First-principles data

RuAcSr$_2$O$_6$ (space group P2$_1$/c)
functional: r²SCAN
sizes of spin moments (with spin-orbit coupling, Ru): 1.64 μB

MoULi$_2$O$_6$ (space group P1)
functional: r2SCAN+U
sizes of spin moments (with spin-orbit coupling, Mo): 1.05 μB

Ra$_2$PuO$_{10}$P$_2$ (space group C2/m)
functional: r2SCAN+U
sizes of spin moments (with spin-orbit coupling, Pu): 1.56 μB
net spin moment (with spin-orbit coupling): 1.92 μB per formula unit

TlIrEuH$_6$ (space group F$\bar{4}$3m)
functional: r²SCAN
sizes of spin moments (with spin-orbit coupling, Eu): 6.80 μB
net spin moment (with spin-orbit coupling): 6.98 μB per formula unit